Simulation summary

1. La4Y3AlO12 in P-1: r²SCAN (remark: doubtful) hole eff. mass (directional harmonic avg.) 2.452 m_e
2. BaSr₂H₃O₃Br₃ in R3: TASK hole eff. mass (directional harmonic avg.) 1.432 m_e
3. CsKInBi in R3m, P = 0.5 GPa: LAK hole eff. mass (directional harmonic avg.) 0.573 m_e
4. SrMgO₄ in C2: r²SCAN hole eff. mass (directional harmonic avg.) 1.832 m_e